First-principles data

TASK gives Eu3Bi2 (R-3c) (remark: another spin order may be lower) a net magnetic moment of 21.0 μB per formula unit. r2SCAN meta-GGA predicts that Ho2Be2SiO7 (P-421m) (remark: 4f moments left out) has a magnetic moment of 0.00 μB/formula unit. r2SCAN meta-GGA predicts that NaSc₅Ir₄Ag₂ (I4/mmm) has a total spin moment of 0.00 μB/formula unit. r2SCAN meta-GGA predicts that MgCuCrO₄ (Pnma) (remark: another spin order may be lower) has a magnetic moment of 1.00 μB per formula unit. r²SCAN+rVV10 predicts that Y₂ScTe₂ (P4/mbm) has a magnetic moment per formula unit of 0.00 μB. r²SCANh predicts that Cd₂SnGe₂Te₃Se₂ (P3m1) has a total magnetic moment of 0.00 μB per formula unit. r²SCAN+rVV10 gives CeYH2I4 (P-6m2) a magnetic moment of 1.00 μB/formula unit. r2SCAN meta-GGA predicts that Sr2MnReO6 (Fm-3m) (remark: doubtful) has a total magnetic moment of 2.82 μB per formula unit. r²SCAN+U predicts that Ni₂InSbO₆ (R3) has a total spin moment of 0.00 μB per formula unit. r²SCAN+rVV10 predicts that CuHg₈As₈P₇ (Cm) has a total spin moment per formula unit of 0.00 μB. r²SCANh gives MgBe₂H₆ (Cm) a net magnetic moment of 0.00 μB per formula unit. r²SCAN+rVV10 predicts that Cu₃ZnScTe₄ (P-43m) has a total magnetic moment of 0.00 μB per formula unit. r2SCAN meta-GGA gives TiNb₁₀VB₂₄ (P-3m1) a net moment per formula unit of 0.00 μB. r2SCAN meta-GGA gives SrRh₃Sn₂ (P6/mmm) a magnetic moment of 0.00 μB per formula unit. BEEF-vdW gives HfCoGa₅ (P4/mmm) a magnetic moment of 0.00 μB per formula unit. r2SCAN meta-GGA gives Pr₂Ni₃Ge₅ (Ibam) (remark: 4f moments left out) a total magnetic moment of 0.00 μB per formula unit. r²SCAN+rVV10 gives RbMn₂ScS₄ (Cmme) a magnetic moment of 0.00 μB per formula unit. DFT (PBEsol) gives CoCuAs (P4/nmm) a net moment per formula unit of 0.13 μB. HSEsol gives VSnS₄ (Imma) (remark: another spin order may be lower) a magnetic moment of 1.00 μB per formula unit. r2SCAN meta-GGA predicts that Mn₂NiAs (Cmcm) has a net moment per formula unit of 0.00 μB. r2SCAN meta-GGA gives NiOBr (Pmmn) a net moment per formula unit of 1.00 μB. r²SCAN+rVV10 predicts that silver(II) trifluoromethanesulfonate (AgC₂S₂O₆F₆) (P-1) has a total magnetic moment per formula unit of 0.00 Bohr magnetons. r2SCAN meta-GGA predicts that praseodymium indate perovskite (remark: 4f moments left out) has a magnetic moment per formula unit of 0.00 μB. rev-vdW-DF2 predicts that MnFe₂Ni₄Ga (Amm2) (remark: another spin order may be lower) has a total magnetic moment of 9.63 μB/formula unit.